First-principles data

Formula & Space group & Functional & Remark & Total spin moment [μB/formula unit] \\
\hline
Li2MnSn3O8 & R-3m & r2SCAN+U & - & 0.00 \\
LaYSbTe & R3m & r2SCAN+rVV10 & - & 0.00 \\
LaMg3Ru & P2_1/m & DFT-r2SCAN & - & 0.00 \\
WTi5Al2 & P-4m2 & DFT-r2SCAN & another spin order may be lower & 2.15 \\
Sr2ScOsO6 & I4/m & DFT-PBE & - & 0.00 \\
FeWB4 & Immm & DFT-PBEsol & another spin order may be lower & 2.47 \\
RbBiV2O6 & I-42m & DFT-r2SCAN & another spin order may be lower & 2.0 \\
BiSeI & R3m & HSE06+D3 & - & 0.00 \\